DFT results

r²SCAN+rVV10 gives cubic HfN(100)/cubic Li2AgSb(110) (remark: this method failed a lab check: work of separation) a work of separation of 1.36 J/m².

r²SCAN gives Sr2Rh3Ge2 [Pmma] a volume of 21.7 Å³ per atom.

r²SCAN predicts that copper silicide (Cu3Si2) [R-3m] has a bulk modulus of 141 GPa.

r²SCAN predicts that Gd2NCl3 [Pbcn] (at 300 K) has a frequency below which heat is carried in 100 nm grains (50%) of 65 cm-1 and a frequency below which heat is carried in 100 nm grains (90%) of 443 cm-1.